First-principles data

ordered Mg₀.₇₅Zn₀.₂₅O (Pm-3m), (001) plane strained biaxially by +1.6%, remaining dimensions unchanged by SCAN → energy difference ΔE with respect to the unstrained lattice 5.672 meV per atom, direction-averaged in-plane stress σip (positive for tension) 6.259 GPa
CdLi₂S₄Si (I-4), uniaxial strain ∥ [001]: -1% by PBE+D3(BJ) → energy difference ΔE with respect to the unstrained lattice 0.192 meV per atom, uniaxial stress (+ tensile, − compressive) -0.273 GPa
cesium thallium bismuth bromide Cs₂TlBiBr₆ (Fm-3m), (001) plane strained biaxially by +1.5%, remaining dimensions unchanged by PET-OMat-S (machine-learned potential) → energy difference ΔE with respect to the unstrained lattice 2.067 meV per atom, direction-averaged in-plane stress σip (positive for tension) 0.475 GPa
SrBiO3 (P21/c), +3% biaxial strain in the (001) plane by GGA-PBEsol → energy difference ΔE with respect to the unstrained lattice 18.52 meV per atom, direction-averaged in-plane stress σip (positive for tension) 6.448 GPa
lithium niobium osmium oxide Li₂NbOsO₆ (R3), (0001) plane strained biaxially by -2.4%, remaining dimensions unchanged by SevenNet-0 (machine-learned potential) → energy difference ΔE with respect to the unstrained lattice 9.885 meV per atom, direction-averaged in-plane stress σip (positive for tension) -6.515 GPa
defect chalcopyrite cadmium gallium telluride, uniaxial strain ∥ [001]: -0.75% by GGA-PBEsol → energy difference ΔE with respect to the unstrained lattice 0.152 meV per atom, uniaxial stress (+ tensile, − compressive) -0.188 GPa
antifluorite Na2Se (Fm-3m), +3% uniaxial strain along [001], other dimensions held by rSCAN → energy difference ΔE with respect to the unstrained lattice 3.046 meV per atom, uniaxial stress (+ tensile, − compressive) 1.494 GPa
quartz (silicon(IV) oxide) (P3₁21), uniaxial strain ∥ [0001]: +3.6% by BKS (force field) → energy difference ΔE with respect to the unstrained lattice 5.030 meV per atom, uniaxial stress (+ tensile, − compressive) 3.465 GPa
ordered In₀.₅Al₀.₅N (R-3m), under +1.12% shear between [1-100] and [0001] by DFT-LDA → energy difference ΔE with respect to the unstrained lattice 0.519 meV per atom, shear stress σs 1.451 GPa
HfSiC2 (R3m), +2% uniaxial strain along [0001] by GGA-PBEsol → energy difference ΔE with respect to the unstrained lattice 5.051 meV per atom, uniaxial stress (+ tensile, − compressive) 6.396 GPa
rock-salt calcium monotelluride, under biaxial strain of -1% in the (111) plane by PBE+rVV10L → energy difference ΔE with respect to the unstrained lattice 1.380 meV per atom, direction-averaged in-plane stress σip (positive for tension) -0.698 GPa
zinc-blende cadmium monosulfide (F-43m), (111) plane strained biaxially by +2%, remaining dimensions unchanged by GGA-PBEsol → energy difference ΔE with respect to the unstrained lattice 8.287 meV per atom, direction-averaged in-plane stress σip (positive for tension) 2.625 GPa
zinc-blende aluminum monophosphide (F-43m), (110) plane strained biaxially by +1.6%, remaining dimensions unchanged by DFT-LDA → energy difference ΔE with respect to the unstrained lattice 6.671 meV per atom, direction-averaged in-plane stress σip (positive for tension) 3.237 GPa
iridium, under biaxial strain of -3% in the (001) plane by PET-OMat-S (machine-learned potential) → energy difference ΔE with respect to the unstrained lattice 54.71 meV per atom, direction-averaged in-plane stress σip (positive for tension) -21.79 GPa
rock-salt lanthanum monophosphide (Fm-3m), uniaxial strain ∥ [001]: -1.5% by r2SCAN meta-GGA → energy difference ΔE with respect to the unstrained lattice 3.336 meV per atom, uniaxial stress (+ tensile, − compressive) -2.598 GPa
β-YPS, under biaxial strain of +1.5% in the (001) plane by PET-MAD-S 1.6+D3(BJ) (machine-learned potential) → energy difference ΔE with respect to the unstrained lattice 3.749 meV per atom, direction-averaged in-plane stress σip (positive for tension) 3.067 GPa
hexagonal diamond Si (P63/mmc), +1% uniaxial strain along [11-20] by modified Tersoff (force field) → energy difference ΔE with respect to the unstrained lattice 1.122 meV per atom, uniaxial stress (+ tensile, − compressive) 1.802 GPa
GaBAs2 (P-4m2), +2% biaxial strain in the (001) plane by PET-MAD-S 1.6 (machine-learned potential) → energy difference ΔE with respect to the unstrained lattice 7.993 meV per atom, direction-averaged in-plane stress σip (positive for tension) 3.453 GPa
cristobalite-type BPO4 (I-4), +0.5% biaxial strain in the (110) plane by r2SCAN meta-GGA → energy difference ΔE with respect to the unstrained lattice 0.112 meV per atom, direction-averaged in-plane stress σip (positive for tension) 0.926 GPa
2H-SiC (P63mc), +1.6% biaxial strain in the (11-20) plane, other dimensions held by MEAM (force field) → energy difference ΔE with respect to the unstrained lattice 9.201 meV per atom, direction-averaged in-plane stress σip (positive for tension) 8.618 GPa
cubic diamond (carbon), +1.6% axial strain along [001] at fixed cross-section by GFN1-xTB (tight binding) → energy difference ΔE with respect to the unstrained lattice 4.668 meV per atom, uniaxial stress (+ tensile, − compressive) 16.69 GPa
O3-NaO₂Rh, (11-20) plane strained biaxially by +3%, remaining dimensions unchanged by PET-OMat-S (machine-learned potential) → energy difference ΔE with respect to the unstrained lattice 15.43 meV per atom, direction-averaged in-plane stress σip (positive for tension) 6.928 GPa
Zn2In2S5, sheet, +3% biaxial strain in its plane by PET-OMat-S (machine-learned potential) → energy difference ΔE with respect to the unstrained lattice 12.64 meV per atom, average in-plane stress σ2D (+ tensile, − compressive) 4.378 N/m
ordered Hf₀.₅Ti₀.₅O₂ (Cm), under biaxial strain of +2% in the (010) plane by GGA-PBE → energy difference ΔE with respect to the unstrained lattice 9.172 meV per atom, direction-averaged in-plane stress σip (positive for tension) 5.367 GPa
delafossite CuO₂Rh, under biaxial strain of +1.6% in the (0001) plane by optB88-vdW → energy difference ΔE with respect to the unstrained lattice 3.891 meV per atom, direction-averaged in-plane stress σip (positive for tension) 3.160 GPa
tetragonal lithium metaborate, uniaxial strain ∥ [001]: -0.5% by GGA-PBEsol → energy difference ΔE with respect to the unstrained lattice 0.100 meV per atom, uniaxial stress (+ tensile, − compressive) -0.670 GPa
FIPb, free-standing 2D crystal, both in-plane lattice constants changed by -1.5% by vdW-DF-cx → energy difference ΔE with respect to the unstrained lattice 2.399 meV per atom, average in-plane stress σ2D (+ tensile, − compressive) -0.927 N/m
zinc germanium dinitride (R-3m), under biaxial strain of -3.6% in the (0001) plane by GGA-PBEsol → energy difference ΔE with respect to the unstrained lattice 45.01 meV per atom, direction-averaged in-plane stress σip (positive for tension) -22.29 GPa
L12 Ir₃Zr, under biaxial strain of +0.5% in the (001) plane by MACE-MPA-0 (machine-learned potential) → energy difference ΔE with respect to the unstrained lattice 1.069 meV per atom, direction-averaged in-plane stress σip (positive for tension) 2.139 GPa
lithium vanadium bismuth oxide Li₂VBiO₆ (R3), under biaxial strain of -1% in the (0001) plane by GGA-PBEsol → energy difference ΔE with respect to the unstrained lattice 2.015 meV per atom, direction-averaged in-plane stress σip (positive for tension) -2.528 GPa
Ag-Cu-Al compound AgCu₁₁Al₄ (P-4m2), under biaxial strain of +1% in the (001) plane by EAM (force field) (remark: doubtful: it relaxed to a cell whose proportions differ from the given one's by over 8%) → energy difference ΔE with respect to the unstrained lattice 0.323 meV per atom, direction-averaged in-plane stress σip (positive for tension) 0.384 GPa
lutetium niobium sulfide LuNbS₆, free-standing 2D crystal, uniaxial strain εyy = +3%, y in-plane and ⊥ shortest lattice vector by PET-MAD-S 1.6 (machine-learned potential) → energy difference ΔE with respect to the unstrained lattice 5.186 meV per atom, 2D uniaxial stress σ (positive in tension) 2.311 N/m